* LaPt2 deposited on gallium arsenide (001): r2SCAN with HSE06 band edges (remark: this method failed its lab check) barrier height ΦBn 0.53 eV, barrier height ΦBp 0.69 eV
* Rh-Pt compound RhPt2 in Cmcm: r²SCAN Rh 4d PDOS at EF (states/eV/Rh atom) 1.57, Pt 5d PDOS at EF (states/eV/Pt atom) 1.06
* Ca-Sc-Sn compound Ca4ScSn3 in I4/mcm: r²SCAN C11 81.8 GPa, C12 29.1 GPa, C13 25.0 GPa, C33 53.6 GPa, C44 15.0 GPa, C66 41.6 GPa
* Y-Sc-In compound YSc5In2 in Pbam: r²SCAN number of electrons in occupied 4d states per Y atom 2.3, occupied Y 4d band center relative to the Fermi level -1.36 eV, number of electrons in occupied 3d states per Sc atom 1.8, occupied Sc 3d band center relative to the Fermi level -1.02 eV, number of electrons in occupied 5s states per In atom 1.2, occupied In 5s band center relative to the Fermi level -5.85 eV
* AlVMoO6 in P42nm, at 300 K: r2SCAN+U lattice thermal conductivity (κl) along [100] 7.1 W/(m K), b-axis lattice thermal conductivity 7.1 W/(m K), κph ∥ c 7.1 W/(m K)
* yttrium scandium carbide Y12ScC7 in R-3: r²SCAN density of states at the Fermi level 0.43 per eV per atom
* barium gold tantalum oxide Ba5AuTa24O66 in C2: r²SCAN E_form -3.10 eV per atom
* lithium tantalum niobium oxide Li4TaNb3O12 in R3, Ti_Ta: r2SCAN with HSE06 band edges (+3/+2) CTL above the VBM 1.02 eV, (+3/+2) CTL below the CBM 4.01 eV